Calculated properties

Cs$_6$BaBi$_4$Zr$_4$O$_{18}$ in P2/m, #10 by r2SCAN => magnetic moment per formula unit 0.00 μB
GeTe in P6$_3$/mmc, #194 by r2SCAN+D4 => total spin moment 0.00 μB/formula unit
ZrMoTi$_2$O$_8$ in C222, #21 by PW91 (remark: another spin order may be lower) => magnetic moment 1.95 μB per formula unit
Na$_{10}$Ba$_2$O$_7$ in Cm, #8 by PBEsol => magnetic moment 0.00 μB per formula unit
La4Co3O10 in Fmm2 by r2SCAN+U (remark: the magnetic order is undecided) => total magnetic moment 7.00 μB per formula unit
RhCuAg$_2$ in P4/mmm, #123 by WC => magnetic moment 0.41 μB/formula unit
Cr$_2$TiSe$_4$ in C2/m, #12 by r2SCAN => magnetic moment 8.00 μB/formula unit
BaRh$_4$Ir$_4$Ga$_6$Bi$_2$ in P4/mmm, #123 by r2SCAN => total magnetic moment 0.00 μB per formula unit
LaCoZn3 in Pm-3m by PBEsol => magnetic moment 0.08 μB/formula unit
Ti$_2$MoFe$_6$ in P-3m1, #164 by r2SCAN => net magnetic moment per formula unit 10.37 μB
ScSiS3 in C2/m by r2SCAN => total magnetic moment 0.00 μB per formula unit
K2MnFeC6N6 in Fm-3m by HSE06 (remark: another spin order may be lower) => net moment 5.00 μB/formula unit
Sr2ZrRuO6 in I4/m by LDA (remark: another spin order may be lower) => magnetic moment 1.94 μB per formula unit
PdPbBi2 in Cmce by r2SCAN => total magnetic moment per formula unit 0.00 μB
Hg3BeS4 in I-42m by r2SCAN+rVV10 => net magnetic moment per formula unit 0.00 μB
Rh$_2$MnPb in Fm-3m, #225 by r2SCAN => total spin moment 5.0 μB/formula unit
Ag$_2$CdGa$_{12}$Te$_{20}$ in R3, #146 by r2SCAN+rVV10 => magnetic moment 0.00 μB/formula unit
Rb$_3$Sn$_4$ in Immm, #71 by r2SCAN => total spin moment 0.00 μB per formula unit
Nb$_3$Se$_2$ in I4/mmm, #139 by r2SCAN => net magnetic moment per formula unit 0.00 μB
K$_2$PdP$_2$ in Cmcm, #63 by r2SCAN+rVV10 => net magnetic moment 0.7 μB/formula unit
Sr2CaWO6 in P21/c by r2SCAN+rVV10 => magnetic moment 0.00 μB/formula unit
Na$_4$Ag$_2$Se$_3$ in Imm2, #44 by HSE06 => net moment 0.00 μB per formula unit
NbV$_2$Ga$_2$ in C2/m, #12 by r2SCAN => magnetic moment per formula unit 0.00 μB
Na8Mg2In4SnGeTeSe4S11 in P1 by r2SCAN => total magnetic moment 0.00 μB per formula unit
Ag$_2$TeS$_3$ in Cmc2$_1$, #36 by r2SCAN+rVV10 => total magnetic moment per formula unit 0.00 μB
Ge$_3$TeSe$_2$ in Cm, #8 by r2SCAN+rVV10 => magnetic moment 0.00 μB/formula unit
pyrite-type MgTe$_2$ by PBE => total spin moment 0.00 μB per formula unit
Ba2P2S5 in Pca21 by r2SCAN+rVV10 => net magnetic moment per formula unit 0.00 μB
HfVS4 in P21/m by LDA (VWN) (remark: another spin order may be lower) => net moment 1.00 μB/formula unit
K3RuO3 in Cmcm by r2SCAN => net magnetic moment 0.00 μB/formula unit
Ta$_2$Fe$_4$ZnSi in P4/mmm, #123 by r2SCAN+rVV10 => net moment per formula unit 0.00 μB
Sc$_2$Pt$_5$Al in Pbam, #55 by r2SCAN => net magnetic moment 0.00 μB/formula unit